Task: estimate the DFT (r2SCAN) result for PtTi$_3$ (space group Pm$\bar{3}$n).
Answer: density of states at the Fermi energy 0.71 per eV per atom